DFT results

Formula	Space group	Functional	Onset of direct absorption at 1 per μm [eV]	Calculated onset above band gap [eV]	Onset of direct absorption at 10 per μm [eV]	Direct absorption at 589 nm [per μm]	Efficiency of an ideal solar cell 0.5 μm thick by direct absorption [%]
CuNbO3Cl	P-1	r²SCAN shifted to the HSE06 gap	3.22	0.08	3.25	0.00	2.5
MgFeSiO4	Pnma	r²SCAN+U shifted to the HSE06 gap	5.30	1.76	5.98	0.00	0.0
HfTaMoO6	P-31c	r²SCAN+U shifted to the HSE06 gap	3.10	0.07	3.37	0.00	3.4
Cd2(HF2)(PF6)F2	P-1	r²SCAN shifted to the HSE06 gap	6.40	0.09	7.42	0.00	0.0
Mg2OSe	Pmmn	r²SCAN shifted to the HSE06 gap	3.78	0.21	4.92	0.00	0.4
RbGaI2	R-3m	r²SCAN+rVV10 shifted to the HSE06 gap	3.70	0.30	4.09	0.00	0.6
Ca2Pt3O8	R-3m	r²SCAN shifted to the HSE06 gap	3.38	0.47	4.03	0.00	2.2
C14H15N3O	P21	r²SCAN+rVV10 shifted to the HSE06 gap	5.15	0.71	5.59	0.00	0.0